Q: What does r2SCAN give for MgP2 (P41212)?
A: The lightest principal electron mass is 0.84 m_e, the m*_e along the heaviest axis is 1.09 m_e, the electron DOS mass is 1.44 m_e, the energy separation to the next conduction band at the CBM is 0.10 eV, the smallest vertical gap to the next band up among states near the conduction band edge is 0.03 eV and the abs(E_c↑ − E_c↓) is 0.00 eV.